At the r2SCAN meta-GGA level, Y3TiAl8 in R3m shows an Y 4d PDOS per atom integrated over occupied states of 2.3, a barycentre of the filled part of the Y 4d band referenced to the Fermi energy of -1.94 eV, a Ti 3d PDOS per atom integrated over occupied states of 2.8, a barycentre of the filled part of the Ti 3d band referenced to the Fermi energy of -1.10 eV, an Al 3p PDOS per atom integrated over occupied states of 2.3 and a barycentre of the filled part of the Al 3p band referenced to the Fermi energy of -3.28 eV.
At the DFT (PBEsol) level, Zr6PdSi2 in P-62m shows an incompressibility of 131 GPa.
At the HSE06 hybrid DFT level, Ag3SbO4 in P4122 shows an average volume per atom of 14.1 A^3/atom.
At the r2SCAN meta-GGA level, the (0001) surface of LiNbO3-type ZnSnO3 in R3c (remark: may be polar) shows a surface formation energy of 1.56 J m-2.
At the r2SCAN meta-GGA level, Cu substituting for Al (11-fold site) in delta-Pd2Al3 in P-3m1 (5.56% Cu) shows a DOS within ~0.4 eV of EF of 0.259 states/eV per atom.
At the RPBE level, the (010) surface of Y2RhZn in P21/m (slab: large) shows an O adsorption energy (RPBE) of -2.204 eV.
According to r2SCAN meta-GGA, the (110) surface of Cu3PSe4 in I-42m (top layer Se, then 2 Cu, from the bulk band edges) has an E_vac − E_CBM of 5.27 eV.
According to r2SCAN+rVV10+SOC, Pd6PTe2 in I4mm has an average volume per atom of 18.0 A^3/atom.
At the r2SCAN+rVV10 level, CsZnAlAs2 in Cmme shows an energy above the convex hull of 70 meV per atom, a cohesive energy Ec of 3.04 eV/atom and a volumetric mass density of 4.43 g/cm^3.
According to r2SCAN meta-GGA, InN in F-43m (-2.4% biaxial strain in the (001) plane) has a volumetric mass density of 6.952 g/cm^3, a mean nearest-neighbour distance of 2.155 Å, a distance from nitrogen to the closest atom in its first coordination shell of 2.155 Å, a longest N–X distance (X = first-shell neighbor) of 2.155 Å and an ε⊥ (normal to the (001) plane) of 3.100 %. In experiments on unstrained InN (cubic, F-43m), the density is 6.97 g/cm³ (X-ray).
According to r2SCAN meta-GGA, Y2PtZn3 in Pmm2 has a Zn–Zn nearest-neighbor distance of 2.49 Å, a dNN(Pt–Zn) of 2.58 Å and a dNN(Y–Pt) of 3.01 Å.
According to r2SCAN+rVV10, CsRuS2 in C2/m has a Ru quadrupolar coupling constant CQ (absolute value) of 155 MHz and a highest Ru NQR frequency of 46.4 MHz.
According to r2SCAN meta-GGA, ordered ZnSe0.5S0.5 in P-4m2 has a root mean square atomic displacement (Zn, ∥ c, 298 K) of 0.108 Å, an rms displacement of Zn perpendicular to c at 298 K of 0.108 Å, a root mean square atomic displacement (Se, ∥ c, 298 K) of 0.093 Å, an rms displacement of Se perpendicular to c at 298 K of 0.094 Å, a root mean square atomic displacement (S, ∥ c, 298 K) of 0.094 Å and an rms displacement of S perpendicular to c at 298 K of 0.093 Å.
At the r2SCAN meta-GGA level, Ti4CuSnC2 in P-6m2 shows a total spin magnetic moment with spin-orbit coupling of 0.80 μB per formula unit.
At the r2SCAN meta-GGA level, RhNb3S6 in P6322 shows an absorptive part of the interband relative permittivity at 3 eV of 11 and an absorptive part of the interband relative permittivity at 5 eV of 10.
At the r2SCAN meta-GGA level, Y2AgAu in P4/mmm shows an Y 4d PDOS per atom integrated over occupied states of 2.1, a barycentre of the filled part of the Y 4d band referenced to the Fermi energy of -2.23 eV, an Ag 4d PDOS per atom integrated over occupied states of 9.7, a barycentre of the filled part of the Ag 4d band referenced to the Fermi energy of -5.30 eV, an Au 5d PDOS per atom integrated over occupied states of 9.6 and a barycentre of the filled part of the Au 5d band referenced to the Fermi energy of -4.96 eV.
According to r2SCAN+rVV10, Cs3AuSe2 in R-3c has a conduction-band effective mass of 0.44 mₑ.
According to r2SCAN meta-GGA, IrPtZn4Ge2 in P-6m2 has a Ge 4s PDOS per atom integrated over occupied states of 1.6, a barycentre of the filled part of the Ge 4s band referenced to the Fermi energy of -9.64 eV, a Ge 4p PDOS per atom integrated over occupied states of 3.3 and a barycentre of the filled part of the Ge 4p band referenced to the Fermi energy of -4.47 eV.
According to r2SCAN meta-GGA, the (3-2-12) surface of Sr6CaZr(BO3)6 in R-3 (top layer O, then O, from the bulk band edges) has a valence band maximum below the vacuum level of 6.19 eV.
At the r2SCAN meta-GGA level, BaCa2MgPd in P4/mmm shows a colour parameter L* of 78, an a* value of -1, a color parameter b* of 9 and a CIELAB chroma of 9.
At the r2SCAN+U level, FeNbF6 in P-1 shows a stiffness matrix element C11 of 26.0 GPa, a stiffness matrix element C12 of -5.7 GPa, a stiffness matrix element C13 of 14.8 GPa, a stiffness matrix element C22 of 32.0 GPa, a stiffness matrix element C23 of 20.5 GPa and a stiffness matrix element C33 of 63.9 GPa.
At the r2SCAN meta-GGA level, Sr2IrCuN2 in Pmmm (in the unit cell of Ca2IrCuN2) shows a softest optical mode frequency at q = 0 (negative if unstable) of 85.42 1/cm.
According to HSEsol, Li2MoO3(TeO3) in P21/c has a cell parameter a of 5.316 Å, a lattice parameter b of 12.954 Å, a cell parameter along the c axis of 8.353 Å and a unit cell parameter beta of 124.78 degrees.
At the r2SCAN meta-GGA level, Ag2Au3Zn8 in C2/m shows an average volume per atom of 16.0 A^3/atom.
At the RPBE level, KAg2SbS3 in P-1 shows a cell parameter a of 7.017 Å, a lattice parameter b of 9.825 Å, a cell parameter along the c axis of 11.369 Å, a unit cell angle ∠(b, c) of 91.74 degrees, a unit cell parameter beta of 92.07 degrees and a unit cell angle ∠(a, b) of 89.81 degrees.
According to HSE06 hybrid DFT, HfTiNbPb in P4mm (remark: without LO-TO splitting) has a maximum zone-center phonon frequency (no LO-TO splitting) of 257 1/cm.
At the r2SCAN+rVV10 level, (NH4)2RuCl6 in Fm-3m shows a band gap pressure coefficient of -49.4 meV/GPa, a calculated band gap volume deformation potential of 1.13 eV, a calculated dE_g^dir/d ln V of 0.47 eV, a logarithmic derivative of the magnetic moment with respect to volume of 0.07 and a K of 22.9 GPa.
According to r2SCAN meta-GGA, TiMo2AlC2 MAX phase has a plasma frequency of 3.32 eV, a root-mean-square Fermi velocity of 3.21 ×10⁵ m/s, a resistivity–mean free path product (ρλ) of 15.5 ×10⁻¹⁶ Ω m², a minimum plasma energy ħω_p of 2.42 eV, a max. plasma freq. of 3.69 eV and a resistivity × MFP along the best axis of 12.2 ×10⁻¹⁶ Ω m².
According to r2SCAN+rVV10, K4Y3ThS8 in R-3m has a spectral reflectance R(λ) at 450 nm of 16 %, a spectral reflectance R(λ) at 550 nm of 13 %, a spectral reflectance R(λ) at 633 nm of 10 % and a spectral reflectance R(λ) at 650 nm of 9 %.
According to r2SCAN meta-GGA, Y3AgGa3Ge2 in P-62m has a bare conduction-electron plasma energy Ep of 3.50 eV, a lowest principal unscreened plasma frequency of 3.31 eV, a lowest plasmon energy of 14.56 eV, a solar absorptance of an opaque sample of 42 %, a luminous transmittance T_lum for a 10 nm thin film of 18 % and an energy width ΔE of the hyperbolic window of 0.00 eV.
According to r2SCAN meta-GGA, Ba6InGa2 in Immm has a formation energy from the elements of -0.34 eV/atom.
According to r2SCAN+rVV10, with independent particles, CsPdBi in P21/m has a film k at 193 nm of 1.24 and an index of refraction of the film at 193 nm of 1.23.